B2 NiAl (Pm-3m), Ir substituting for Ni, 1 in 16
functional: LDA (VWN)
DOS within ~0.4 eV of EF: 0.428 states/eV per atom

Mn2Au5Si (No. 55)
functional: DFT-HSE06
DOS within ~0.4 eV of EF: 0.277 states/eV per atom
spin polarisation near the Fermi level: -19.99 %
largest atomic spin magnetic moment: 4.554 Bohr magnetons

Ca8BiSb5 (No. 82)
functional: DFT (LDA)
DOS within ~0.4 eV of EF: 0.618 states/eV per atom

Co2Pt2PdNi (No. 99)
functional: optB88-vdW
DOS within ~0.4 eV of EF: 1.268 states/eV per atom
spin polarisation near the Fermi level: -50.86 %
largest atomic spin magnetic moment: 1.820 Bohr magnetons